Computed values

r2SCAN+rVV10 gives amorphous Ge34Sb13Se30Te23 (remark: a learned potential made the glass) a vibrational entropy S_vib at 300 K of 5.28 k_B per atom and a ZPVE of 23.0 meV atom⁻¹. r2SCAN gives Ba2TaOS3 (Immm, #71) an energy above the convex hull of 74 meV atom⁻¹, an atomisation energy per atom of 5.65 eV atom⁻¹, an electronic DOS g(EF) of 0.18 per eV per atom, a γ_bare of 3.01 mJ/(mol K²), a crystal density of 5.85 g/cm3 and a formation enthalpy with spin-orbit coupling of -2.255 eV atom⁻¹.